1. Zr6TiBi2 (P-62m, no. 189): r2SCAN incompressibility 97 GPa
2. ordered Ba0.8Sr0.2O (I4/m, no. 87): r2SCAN specific isochoric heat capacity c_v at T = 298 K 0.325 J/g·K
3. MgAg2SnSe4 (P-42m, no. 111): SevenNet-l3i5 (machine-learned potential) lowest Γ-point phonon frequency excluding acoustic modes (imaginary reported as negative) 21.09 cm-1
4. Y4C2Te (Cmcm, no. 63): r2SCAN mean atomic volume 21.6 A^3/atom
5. Ti4Os5Ge (P4/m, no. 83), (100) surface: r2SCAN specific surface energy 2.71 J/m2
6. LaY3Ag4Te8 (P1, no. 1): HSE06 mean atomic volume 30.8 A^3/atom
7. PbAtBr2 (C2/m, no. 12): r2SCAN+rVV10 mean atomic volume 40.9 A^3/atom
8. K2AgZnBr5 (Cmc21, no. 36): r2SCAN+rVV10 ΔH_f -1.32 eV atom⁻¹